Simulation summary

r²SCAN with spin–orbit coupling run on BaAu₂S₂ (I4₁/amd), mobile electrons finished: Seebeck coefficient at 300 K (doping 1e+18 per cm³) = -472 μV/K, Seebeck coefficient at 300 K (doping 1e+19 per cm³) = -276 μV/K, Seebeck coefficient at 300 K (doping 1e+20 per cm³) = -105 μV/K, Seebeck coefficient at 300 K (doping 1e+21 per cm³) = -29 μV/K
r²SCAN with spin–orbit coupling run on brannerite-type MgV₂O₆, positive charge carriers (holes) finished: Seebeck coefficient at 300 K (doping 1e+18 per cm³) = 722 μV/K, Seebeck coefficient at 300 K (doping 1e+19 per cm³) = 524 μV/K, Seebeck coefficient at 300 K (doping 1e+20 per cm³) = 327 μV/K, Seebeck coefficient at 300 K (doping 1e+21 per cm³) = 138 μV/K
r²SCAN with spin–orbit coupling run on D022 VAl₃, mobile electrons (remark: The undoped crystal's own electrons and holes change the coefficient by 10 μV/K or more up to 10²⁰ per cm³ at 300 K, up to 10²¹ at 600 K and up to 10²¹ at 900 K, and the second set's often at heavier doping and lower temperature too. Those values, of which some even have their sign reversed, hang on the overlap, and on giving electrons and holes the same relaxation time. HSE06 gives these bands no gap) finished: Seebeck coefficient at 300 K (doping 1e+18 per cm³) = 2 μV/K, Seebeck coefficient at 300 K (doping 1e+19 per cm³) = 1 μV/K, Seebeck coefficient at 300 K (doping 1e+20 per cm³) = -5 μV/K, Seebeck coefficient at 300 K (doping 1e+21 per cm³) = -24 μV/K
r²SCAN with spin–orbit coupling run on Cs₂CdFe(CN)₆ (Fm3̄m), mobile electrons finished: Seebeck coefficient at 300 K (doping 1e+18 per cm³) = -740 μV/K, Seebeck coefficient at 300 K (doping 1e+19 per cm³) = -541 μV/K, Seebeck coefficient at 300 K (doping 1e+20 per cm³) = -343 μV/K, Seebeck coefficient at 300 K (doping 1e+21 per cm³) = -146 μV/K
HSE06 with spin–orbit coupling run on SrZn(CN2)2 (Cmcm), electrons finished: Seebeck coefficient at 300 K (doping 1e+18 per cm³) = -518 μV/K, Seebeck coefficient at 300 K (doping 1e+19 per cm³) = -321 μV/K, Seebeck coefficient at 300 K (doping 1e+20 per cm³) = -136 μV/K, Seebeck coefficient at 300 K (doping 1e+21 per cm³) = -32 μV/K
r²SCAN with spin–orbit coupling run on InV₃O₉ (C2/c), mobile electrons finished: Seebeck coefficient at 300 K (doping 1e+18 per cm³) = -675 μV/K, Seebeck coefficient at 300 K (doping 1e+19 per cm³) = -477 μV/K, Seebeck coefficient at 300 K (doping 1e+20 per cm³) = -280 μV/K, Seebeck coefficient at 300 K (doping 1e+21 per cm³) = -92 μV/K
r²SCAN with spin–orbit coupling run on SeS (C2), positive charge carriers (holes) finished: Seebeck coefficient at 300 K (doping 1e+18 per cm³) = 584 μV/K, Seebeck coefficient at 300 K (doping 1e+19 per cm³) = 387 μV/K, Seebeck coefficient at 300 K (doping 1e+20 per cm³) = 200 μV/K, Seebeck coefficient at 300 K (doping 1e+21 per cm³) = 68 μV/K
HSE06 with spin–orbit coupling run on Sr3GaP3 (Cmce), holes finished: Seebeck coefficient at 300 K (doping 1e+18 per cm³) = 489 μV/K, Seebeck coefficient at 300 K (doping 1e+19 per cm³) = 298 μV/K, Seebeck coefficient at 300 K (doping 1e+20 per cm³) = 146 μV/K, Seebeck coefficient at 300 K (doping 1e+21 per cm³) = 53 μV/K
r²SCAN with spin–orbit coupling run on CaSb₂O₄ (C2/m), positive charge carriers (holes) finished: Seebeck coefficient at 300 K (doping 1e+18 per cm³) = 575 μV/K, Seebeck coefficient at 300 K (doping 1e+19 per cm³) = 377 μV/K, Seebeck coefficient at 300 K (doping 1e+20 per cm³) = 186 μV/K, Seebeck coefficient at 300 K (doping 1e+21 per cm³) = 57 μV/K
HSE06 with spin–orbit coupling run on kesterite-type Cu₂ZnSnSe₄, mobile electrons finished: Seebeck coefficient at 300 K (doping 1e+18 per cm³) = -206 μV/K, Seebeck coefficient at 300 K (doping 1e+19 per cm³) = -71 μV/K, Seebeck coefficient at 300 K (doping 1e+20 per cm³) = -51 μV/K
HSE06 with spin–orbit coupling run on Cu₂HgSnSe₃S (Cm), mobile electrons finished: Seebeck coefficient at 300 K (doping 1e+18 per cm³) = -168 μV/K, Seebeck coefficient at 300 K (doping 1e+19 per cm³) = -62 μV/K
r²SCAN with spin–orbit coupling run on Cu₂O (P2₁/m), mobile electrons (remark: The undoped crystal's own electrons and holes change the coefficient by 10 μV/K or more up to 10¹⁹ per cm³ at 300 K, up to 10¹⁹ at 600 K and up to 10²⁰ at 900 K, and the second set's often at heavier doping and lower temperature too. Those values, of which some even have their sign reversed, hang on the overlap, and on giving electrons and holes the same relaxation time. r2SCAN can close a real gap. HSE06 gives these bands a gap of 0.35 eV) finished: Seebeck coefficient at 300 K (doping 1e+18 per cm³) = 1 μV/K, Seebeck coefficient at 300 K (doping 1e+19 per cm³) = -1 μV/K, Seebeck coefficient at 300 K (doping 1e+20 per cm³) = -20 μV/K
r²SCAN with spin–orbit coupling run on LaSi3N5 (P212121), electrons finished: Seebeck coefficient at 300 K (doping 1e+18 per cm³) = -673 μV/K, Seebeck coefficient at 300 K (doping 1e+19 per cm³) = -475 μV/K, Seebeck coefficient at 300 K (doping 1e+20 per cm³) = -280 μV/K, Seebeck coefficient at 300 K (doping 1e+21 per cm³) = -109 μV/K
r²SCAN with spin–orbit coupling run on YAG (Y₃Al₅O₁₂), mobile electrons finished: Seebeck coefficient at 300 K (doping 1e+18 per cm³) = -502 μV/K, Seebeck coefficient at 300 K (doping 1e+19 per cm³) = -306 μV/K, Seebeck coefficient at 300 K (doping 1e+20 per cm³) = -131 μV/K, Seebeck coefficient at 300 K (doping 1e+21 per cm³) = -29 μV/K
r²SCAN with spin–orbit coupling run on BaCaGa₄O₈ (Imm2), positive charge carriers (holes) finished: Seebeck coefficient at 300 K (doping 1e+18 per cm³) = 670 μV/K, Seebeck coefficient at 300 K (doping 1e+19 per cm³) = 472 μV/K, Seebeck coefficient at 300 K (doping 1e+20 per cm³) = 277 μV/K, Seebeck coefficient at 300 K (doping 1e+21 per cm³) = 109 μV/K
r²SCAN with spin–orbit coupling run on Sr₂Bi₂O₂Te₃ (C2/m), mobile electrons (remark: The undoped crystal's own electrons and holes change the coefficient by 10 μV/K or more up to 10¹⁸ per cm³ at 600 K and up to 10¹⁹ at 900 K, and the second set's often at heavier doping and lower temperature too. Those values, of which some even have their sign reversed, hang on the gap, and on giving electrons and holes the same relaxation time. r2SCAN usually makes a gap too narrow. HSE06 gives these bands a gap of 0.84 eV) finished: Seebeck coefficient at 300 K (doping 1e+18 per cm³) = -578 μV/K, Seebeck coefficient at 300 K (doping 1e+19 per cm³) = -384 μV/K, Seebeck coefficient at 300 K (doping 1e+20 per cm³) = -211 μV/K, Seebeck coefficient at 300 K (doping 1e+21 per cm³) = -75 μV/K
HSE06 with spin–orbit coupling run on PKU-5 (Al4B6O15), holes finished: Seebeck coefficient at 300 K (doping 1e+18 per cm³) = 728 μV/K, Seebeck coefficient at 300 K (doping 1e+19 per cm³) = 530 μV/K, Seebeck coefficient at 300 K (doping 1e+20 per cm³) = 332 μV/K, Seebeck coefficient at 300 K (doping 1e+21 per cm³) = 137 μV/K
r²SCAN with spin–orbit coupling run on Li₂CeP₂ (P3̄m1), positive charge carriers (holes) (remark: The undoped crystal's own electrons and holes change the coefficient by 10 μV/K or more up to 10¹⁸ per cm³ at 600 K and up to 10¹⁹ at 900 K, and the second set's often at heavier doping and lower temperature too. Those values hang on the gap, and on giving electrons and holes the same relaxation time. r2SCAN usually makes a gap too narrow. HSE06 gives these bands a gap of 1.36 eV) finished: Seebeck coefficient at 300 K (doping 1e+18 per cm³) = 740 μV/K, Seebeck coefficient at 300 K (doping 1e+19 per cm³) = 541 μV/K, Seebeck coefficient at 300 K (doping 1e+20 per cm³) = 345 μV/K, Seebeck coefficient at 300 K (doping 1e+21 per cm³) = 158 μV/K
r²SCAN with spin–orbit coupling run on ZrCl₄ (P2/c), mobile electrons finished: Seebeck coefficient at 300 K (doping 1e+18 per cm³) = -734 μV/K, Seebeck coefficient at 300 K (doping 1e+19 per cm³) = -535 μV/K, Seebeck coefficient at 300 K (doping 1e+20 per cm³) = -339 μV/K, Seebeck coefficient at 300 K (doping 1e+21 per cm³) = -154 μV/K
r²SCAN with spin–orbit coupling run on Ca₃Al₂Ge₂ (Immm), mobile electrons (remark: The undoped crystal's own electrons and holes change the coefficient by 10 μV/K or more up to 10²¹ per cm³ at 300 K, up to 10²¹ at 600 K and up to 10²¹ at 900 K, and the second set's often at heavier doping and lower temperature too. Those values, of which some even have their sign reversed, hang on the overlap, and on giving electrons and holes the same relaxation time. r2SCAN can close a real gap. HSE06 gives these bands no gap) finished: Seebeck coefficient at 300 K (doping 1e+18 per cm³) = 0 μV/K, Seebeck coefficient at 300 K (doping 1e+19 per cm³) = 0 μV/K, Seebeck coefficient at 300 K (doping 1e+20 per cm³) = 0 μV/K
HSE06 with spin–orbit coupling run on Cs2RbBiF6 (Fm-3m), electrons (remark: The electrons are so heavy that they may hop rather than move in bands, which the calculation assumes) finished: Seebeck coefficient at 300 K (doping 1e+18 per cm³) = -782 μV/K, Seebeck coefficient at 300 K (doping 1e+19 per cm³) = -584 μV/K, Seebeck coefficient at 300 K (doping 1e+20 per cm³) = -384 μV/K, Seebeck coefficient at 300 K (doping 1e+21 per cm³) = -176 μV/K
r²SCAN with spin–orbit coupling run on Mg₂Sn₃O₈ (P6₃mc), positive charge carriers (holes) (remark: The holes are so heavy that they may hop rather than move in bands, which the calculation assumes) finished: Seebeck coefficient at 300 K (doping 1e+18 per cm³) = 767 μV/K, Seebeck coefficient at 300 K (doping 1e+19 per cm³) = 569 μV/K, Seebeck coefficient at 300 K (doping 1e+20 per cm³) = 372 μV/K, Seebeck coefficient at 300 K (doping 1e+21 per cm³) = 188 μV/K
HSE06 with spin–orbit coupling run on Bi₃(TeO₆)(BO₃) (P6₃), mobile electrons finished: Seebeck coefficient at 300 K (doping 1e+18 per cm³) = -505 μV/K, Seebeck coefficient at 300 K (doping 1e+19 per cm³) = -309 μV/K, Seebeck coefficient at 300 K (doping 1e+20 per cm³) = -133 μV/K, Seebeck coefficient at 300 K (doping 1e+21 per cm³) = -25 μV/K
r²SCAN with spin–orbit coupling run on CsCl-type ZrZn, positive charge carriers (holes) (remark: The undoped crystal's own electrons and holes change the coefficient by 10 μV/K or more up to 10²¹ per cm³ at 300 K, up to 10²¹ at 600 K and up to 10²¹ at 900 K, and the second set's often at heavier doping and lower temperature too. Those values hang on the overlap, and on giving electrons and holes the same relaxation time. HSE06 gives these bands no gap) finished: Seebeck coefficient at 300 K (doping 1e+18 per cm³) = 19 μV/K, Seebeck coefficient at 300 K (doping 1e+19 per cm³) = 20 μV/K, Seebeck coefficient at 300 K (doping 1e+20 per cm³) = 26 μV/K, Seebeck coefficient at 300 K (doping 1e+21 per cm³) = 35 μV/K
r²SCAN with spin–orbit coupling run on SrAl₂O₄ (Ama2), positive charge carriers (holes) finished: Seebeck coefficient at 300 K (doping 1e+18 per cm³) = 705 μV/K, Seebeck coefficient at 300 K (doping 1e+19 per cm³) = 508 μV/K, Seebeck coefficient at 300 K (doping 1e+20 per cm³) = 314 μV/K, Seebeck coefficient at 300 K (doping 1e+21 per cm³) = 142 μV/K
r²SCAN with spin–orbit coupling run on MgAl₂Se₄ (I4̄), positive charge carriers (holes) finished: Seebeck coefficient at 300 K (doping 1e+18 per cm³) = 664 μV/K, Seebeck coefficient at 300 K (doping 1e+19 per cm³) = 467 μV/K, Seebeck coefficient at 300 K (doping 1e+20 per cm³) = 277 μV/K, Seebeck coefficient at 300 K (doping 1e+21 per cm³) = 125 μV/K
r²SCAN with spin–orbit coupling run on Nb₃Sb₂Te₅ (I4̄3m), mobile electrons (remark: The undoped crystal's own electrons and holes change the coefficient by 10 μV/K or more up to 10¹⁹ per cm³ at 900 K, and the second set's often at heavier doping and lower temperature too. Those values hang on the gap, and on giving electrons and holes the same relaxation time. r2SCAN usually makes a gap too narrow. HSE06 gives these bands a gap of 1.17 eV) finished: Seebeck coefficient at 300 K (doping 1e+18 per cm³) = -534 μV/K, Seebeck coefficient at 300 K (doping 1e+19 per cm³) = -345 μV/K, Seebeck coefficient at 300 K (doping 1e+20 per cm³) = -194 μV/K, Seebeck coefficient at 300 K (doping 1e+21 per cm³) = -67 μV/K
r²SCAN with spin–orbit coupling run on Li₂Ti₆O₁₃ (C2/m), mobile electrons (remark: The electrons are so heavy that they may hop rather than move in bands, which the calculation assumes) finished: Seebeck coefficient at 300 K (doping 1e+18 per cm³) = -790 μV/K, Seebeck coefficient at 300 K (doping 1e+19 per cm³) = -592 μV/K, Seebeck coefficient at 300 K (doping 1e+20 per cm³) = -393 μV/K, Seebeck coefficient at 300 K (doping 1e+21 per cm³) = -191 μV/K
r²SCAN with spin–orbit coupling run on La₃BO₃N₂ (Pnma), positive charge carriers (holes) finished: Seebeck coefficient at 300 K (doping 1e+18 per cm³) = 563 μV/K, Seebeck coefficient at 300 K (doping 1e+19 per cm³) = 366 μV/K, Seebeck coefficient at 300 K (doping 1e+20 per cm³) = 182 μV/K, Seebeck coefficient at 300 K (doping 1e+21 per cm³) = 54 μV/K
HSE06 with spin–orbit coupling run on Y(SeO₃)F (P2₁/m), mobile electrons finished: Seebeck coefficient at 300 K (doping 1e+18 per cm³) = -588 μV/K, Seebeck coefficient at 300 K (doping 1e+19 per cm³) = -390 μV/K, Seebeck coefficient at 300 K (doping 1e+20 per cm³) = -200 μV/K, Seebeck coefficient at 300 K (doping 1e+21 per cm³) = -62 μV/K
HSE06 with spin–orbit coupling run on TlClO₃ (R3m), positive charge carriers (holes) finished: Seebeck coefficient at 300 K (doping 1e+18 per cm³) = 693 μV/K, Seebeck coefficient at 300 K (doping 1e+19 per cm³) = 496 μV/K, Seebeck coefficient at 300 K (doping 1e+20 per cm³) = 303 μV/K, Seebeck coefficient at 300 K (doping 1e+21 per cm³) = 149 μV/K
r²SCAN with spin–orbit coupling run on α-GeSe, positive charge carriers (holes) (remark: The undoped crystal's own electrons and holes change the coefficient by 10 μV/K or more up to 10¹⁸ per cm³ at 900 K, and the second set's often at heavier doping and lower temperature too. Those values hang on the gap, and on giving electrons and holes the same relaxation time. r2SCAN usually makes a gap too narrow. HSE06 gives these bands a gap of 1.34 eV) finished: Seebeck coefficient at 300 K (doping 1e+18 per cm³) = 543 μV/K, Seebeck coefficient at 300 K (doping 1e+19 per cm³) = 347 μV/K, Seebeck coefficient at 300 K (doping 1e+20 per cm³) = 173 μV/K, Seebeck coefficient at 300 K (doping 1e+21 per cm³) = 58 μV/K